Simulation summary

* AmVSiO₅ in P-1: r²SCAN+U shifted to the HSE06 gap calculated absorption onset relative to the band gap 0.02 eV, optical absorption edge at 10 μm⁻¹ (direct transitions only) 2.09 eV, ideal solar cell efficiency η (thickness L = 0.5 μm, direct absorption) 20.7 %
* NbRu(101) deposited on NaH(100): r²SCAN+rVV10 with HSE06 band edges (remark: this method failed a lab check: a barrier's change between two metals on one substrate) n-type SBH 1.42 eV, p-type SBH 3.48 eV